First-principles data

| formula | space group | system | functional | Seebeck coefficient at 600 K and a carrier concentration of 1e+18 cm⁻³ [uV/K] | Seebeck coefficient at 600 K and a carrier concentration of 1e+19 cm⁻³ [uV/K] | Seebeck coefficient at 600 K and a carrier concentration of 1e+20 cm⁻³ [uV/K] | Seebeck coefficient at 600 K and a carrier concentration of 1e+21 cm⁻³ [uV/K] |
|---|---|---|---|---|---|---|---|
| NiN₂Se₂ | No. 12 | free carriers (electrons) | HSE06 + SOC | -45 | -192 | -354 | -175 |